{"formula": "AuCuO₂", "sg": "R-3m", "xc": "DFT-r2SCAN", "unit cell volume (hexagonal axes, Z = 3) [Å³]": 170.3, "volume per atom [Å³]": 14.20}